Calculated properties

LiReBr6 (C2/m) by r2SCAN+rVV10 -> energy above the convex hull 39 meV atom⁻¹, atomisation energy per atom 2.98 eV per atom, electronic DOS g(E_F) 0.45 per eV per atom, band-structure Sommerfeld coefficient γ_band 8.40 mJ/(mol K²), crystallographic density D_x 5.15 g/cm^3, E_form (SOC) -0.667 eV per atom